{"formula": "LiAgPdCl6", "sg": "P4_2nm", "xc": "r2SCAN", "unit cell volume [Å³]": 400.9, "number of formula units Z": 2}